Simulation summary

Q: What does r²SCAN give for BiIn₂WO₈ in Cmmm, #65?
A: The unit cell volume is 312.0 Å³ and the number of atoms in the cell is 24.

Task: estimate the r²SCAN result for NaSr₃Y(PO₄)₃F in P3̄, #147.
Answer: unit cell volume (Z = 2) 559.0 Å³